Computed values

| compound | space group | method | V/N [Å³/atom] |
|---|---|---|---|
| HfZr2PdCu2Al3 | Amm2 | r2SCAN meta-GGA | 16.8 |
| Sr2PdTeO6 | C2/m | r2SCAN meta-GGA | 13.8 |
| Au5Ag | P-62m | EAM (force field) | 16.9 |
| AgCuIn2Se4 | I-4 | r2SCAN+rVV10 | 25.8 |
| Li2Al2GeP4 | I222 | r2SCAN meta-GGA | 19.0 |
| MgZn3Ga2 | Immm | r2SCAN meta-GGA | 16.8 |
| RbK2ZnCl5 | I4/mcm | r2SCAN+rVV10 | 27.2 |
| CuMn3N4 | I4/mmm | r2SCAN meta-GGA | 9.1 |